{"compound": "orthorhombic NiCoSi2", "space_group": "No. 25", "method": "DFT-PBEsol", "unit cell volume [Å³]": 44.34, "number of formula units Z": 1}
{"compound": "B3 zinc oxide", "method": "DFT-PBEsol", "unit cell volume (Z = 4) [Å³]": 94.12}
{"compound": "cubic Be3ZnSe4", "space_group": "No. 215", "method": "DFT-r2SCAN", "unit cell volume (8 atoms) [Å³]": 148.3}
{"compound": "trigonal selenium (Se)", "space_group": "No. 164", "method": "DFT-PBE", "conventional cell volume [Å³]": 78.66, "number of atoms in the cell": 3}
{"compound": "monoclinic AuTeI", "space_group": "No. 14", "method": "r2SCAN+rVV10", "unit-cell volume [Å³]": 393.5, "number of atoms in the cell": 12}
{"compound": "cubic In4Sb3As", "space_group": "No. 215", "method": "r2SCAN+D4", "unit cell volume (8 atoms) [Å³]": 265.2}
{"compound": "monoclinic tungsten diphosphide", "method": "SevenNet-0 (machine-learned potential)", "unit cell volume [Å³]": 178.6, "number of atoms in the cell": 12}
{"compound": "triclinic TiK2SiO5", "space_group": "No. 1", "method": "DFT-r2SCAN", "unit cell volume [Å³]": 311.6, "number of formula units Z": 2, "volume per atom [Å³]": 17.31}
{"compound": "monoclinic In3Ag5Mg2", "space_group": "No. 12", "method": "DFT-r2SCAN", "unit cell volume (20 atoms) [Å³]": 406.2}
{"compound": "hexagonal boron trichloride (BCl3)", "space_group": "No. 176", "method": "PBEsol+D3", "cell volume [Å³]": 188.1, "number of formula units Z": 2}
{"compound": "orthorhombic Ni2PtCo3Fe2", "space_group": "No. 25", "method": "MACE-MPA-0 (machine-learned potential)", "volume of the unit cell (Z = 1) [Å³]": 95.82}
{"compound": "tetragonal AlGaSc3N5", "space_group": "No. 107", "method": "DFT (LDA)", "unit cell volume [Å³]": 202.8, "number of formula units Z": 2}
{"compound": "rhombohedral Ga2TeSe", "space_group": "No. 160", "method": "r2SCAN+D3(BJ)", "unit-cell volume (hexagonal axes) [Å³]": 328.0, "number of formula units Z": 3}
{"compound": "monoclinic Pd6Hf4CdMg3", "space_group": "No. 6", "method": "DFT-PBEsol", "cell volume [Å³]": 256.6, "number of formula units Z": 1}
{"compound": "monoclinic Sr6Se3TeS2", "space_group": "No. 12", "method": "DFT-PBEsol", "cell volume (Z = 2) [Å³]": 713.6}
{"compound": "Ba2SrCu3O6", "space_group": "C2/m", "method": "DFT-r2SCAN", "volume of the conventional unit cell (24 atoms) [Å³]": 346.9, "volume per atom [Å³]": 14.45}
{"compound": "tetragonal Mo5Nb2", "space_group": "No. 139", "method": "SevenNet-l3i5 (machine-learned potential)", "unit cell volume [Å³]": 231.6, "number of formula units Z": 2, "volume per atom [Å³]": 16.54}
{"compound": "trigonal GeSiC", "space_group": "No. 156", "method": "MACE-MPA-0 (machine-learned potential)", "unit cell volume [Å³]": 85.08, "number of formula units Z": 2}
{"compound": "cubic ZnNaCs2F6", "space_group": "No. 225", "method": "vdW-DF-C09", "unit cell volume (40 atoms) [Å³]": 650.6, "volume per atom [Å³]": 16.26}
{"compound": "trigonal AlGa5As3Sb3", "space_group": "No. 156", "method": "MACE-MPA-0 (machine-learned potential)", "unit-cell volume [Å³]": 319.5, "number of formula units Z": 1}
{"compound": "trigonal SnTlSe3", "space_group": "No. 162", "method": "rVV10", "conventional cell volume [Å³]": 296.1, "number of formula units Z": 2, "volume per atom [Å³]": 29.61}
{"compound": "rhombohedral Cu3Pt2Mo3", "space_group": "No. 155", "method": "DFT-r2SCAN", "cell volume (hexagonal axes, Z = 3) [Å³]": 347.0, "volume per atom [Å³]": 14.46}
{"compound": "tetragonal Eu2K2OS2", "space_group": "No. 139", "method": "DFT-PBE", "unit cell volume [Å³]": 370.9, "number of formula units Z": 2}
{"compound": "Cs3InSe3", "space_group": "P63/m", "method": "DFT-r2SCAN", "unit cell volume [Å³]": 684.3, "number of formula units Z": 2}
{"compound": "tetragonal Bi4SnSc5", "space_group": "No. 87", "method": "PET-MAD-S 1.6 (machine-learned potential)", "unit-cell volume [Å³]": 536.1, "number of formula units Z": 2}
{"compound": "rhombohedral MoTa7", "space_group": "No. 166", "method": "DFT-r2SCAN", "volume of the unit cell (hexagonal axes) [Å³]": 425.8, "number of formula units Z": 3}
{"compound": "tetragonal SnBaNa2S4", "space_group": "No. 121", "method": "DFT-r2SCAN", "volume of the conventional unit cell [Å³]": 426.1, "number of formula units Z": 2}
{"compound": "Ti4HfC4", "space_group": "I4/m", "method": "PET-OMat-S (machine-learned potential)", "unit cell volume [Å³]": 213.7, "number of formula units Z": 2}
{"compound": "orthorhombic NbSi", "space_group": "No. 63", "method": "DFT-r2SCAN", "conventional cell volume (8 atoms) [Å³]": 122.7}
{"compound": "monoclinic In3BP2Sb2", "space_group": "No. 6", "method": "DFT-r2SCAN", "cell volume [Å³]": 186.5, "number of formula units Z": 1, "volume per atom [Å³]": 23.32}
{"compound": "CaZnAsN", "space_group": "P4/nmm", "method": "PET-OMat-S (machine-learned potential)", "unit-cell volume (8 atoms) [Å³]": 142.3}
{"compound": "monoclinic PbInHg", "space_group": "No. 12", "method": "DFT-r2SCAN", "cell volume [Å³]": 342.4, "number of atoms in the cell": 12, "volume per atom [Å³]": 28.53}